GGA-PBE gives AgCl5 (R3m) a magnetic moment per atom of 0.0 Bohr magnetons per atom. r²SCAN predicts that Mg3Ir5B2 (P4/mbm) has a magnetic moment per atom of 0.0 Bohr magnetons per atom. PBE+D3 predicts that GaSbTe3 (R3m) has a magnetic moment per atom of 0.0 Bohr magnetons per atom. r2SCAN+rVV10 predicts that RaHfSeS2 (I4/mcm) has a magnetic moment per atom of 0.0 Bohr magnetons per atom. GGA-PBE gives LaAlO3 (Imma) a magnetic moment per atom of 0.0 Bohr magnetons per atom. HSE gives Fr2NaAcCl6 (R-3) a magnetic moment per atom of 0.0 Bohr magnetons per atom. r²SCAN predicts that CsGaO2 (Ima2) has a magnetic moment per atom of 0.0 Bohr magnetons per atom. GGA-PBE gives Li3BO3 (R3m) a magnetic moment per atom of 0.0 Bohr magnetons per atom. r²SCAN gives LiTiCu4 (F-43m) a magnetic moment per atom of 0.0 Bohr magnetons per atom. r²SCAN predicts that V4Os2BeGe (Pm) has a magnetic moment per atom of 0.0 Bohr magnetons per atom. HSE gives Li2MgSiO4 (I-4) a magnetic moment per atom of 0.0 Bohr magnetons per atom. r2SCAN+rVV10 predicts that RhTe6Cl3 (R-3c) has a magnetic moment per atom of 0.0 Bohr magnetons per atom. GGA-PBEsol gives PbNb2CCl2 (P-3m1) a magnetic moment per atom of 0.0 Bohr magnetons per atom. GGA-PBEsol gives MnFeCo2 (Immm) a magnetic moment per atom of 2.1 Bohr magnetons per atom. r²SCAN gives Li2SO4·H2O (P2_1) a magnetic moment per atom of 0.0 Bohr magnetons per atom. r2SCAN+U+rVV10 gives Zn2MnI6 (P2/c) a magnetic moment per atom of 0.0 Bohr magnetons per atom. r2SCAN+rVV10 gives Ba3ZrTi2O9 (Cm) a magnetic moment per atom of 0.0 Bohr magnetons per atom. r2SCAN+rVV10 predicts that NaCu4As2 (R-3m) has a magnetic moment per atom of 0.0 Bohr magnetons per atom. r²SCAN predicts that Ti6AuBi (Pm-3) has a magnetic moment per atom of 0.0 Bohr magnetons per atom. HSE predicts that AlOF (Pnma) has a magnetic moment per atom of 0.0 Bohr magnetons per atom. r2SCAN+rVV10 gives BiBO3 (Cc) a magnetic moment per atom of 0.0 Bohr magnetons per atom. GGA-PBE predicts that IrSn (P213) has a magnetic moment per atom of 0.0 Bohr magnetons per atom. r²SCAN gives Rb3BrF2 (P-3m1) a magnetic moment per atom of 0.0 Bohr magnetons per atom. GGA-PBE gives NbNiGa (Cmcm) a magnetic moment per atom of 0.0 Bohr magnetons per atom. r2SCAN+rVV10 predicts that RbLu2TaO6 (Cm) has a magnetic moment per atom of 0.0 Bohr magnetons per atom. r²SCAN gives Ni2SbTe2 (P6_3/mmc) a magnetic moment per atom of 0.0 Bohr magnetons per atom. r2SCAN+U gives CrNbVO6 (P42nm) a magnetic moment per atom of 0.4 Bohr magnetons per atom. GGA-PBE gives ScZrCuZn (F-43m) a magnetic moment per atom of 0.2 Bohr magnetons per atom. r2SCAN+rVV10 gives Cs4CrSiP4 (I222) (remark: the magnetic order is undecided) a magnetic moment per atom of 0.2 Bohr magnetons per atom. r²SCAN predicts that ordered Rb0.25Li0.75F (P-62c) has a magnetic moment per atom of 0.0 Bohr magnetons per atom. r2SCAN+U predicts that Rb2Co2O5 (C2) has a magnetic moment per atom of 0.0 Bohr magnetons per atom. r²SCAN predicts that CuIn3P2S2 (P-4m2) has a magnetic moment per atom of 0.0 Bohr magnetons per atom.